| compound | space group | method | computed minimum direct gap minus fundamental gap from G0W0, excluding exciton binding [eV] |
|---|---|---|---|
| BaZn2(BO3)2 | P212121 | G0W0@r2SCAN | 0.12 |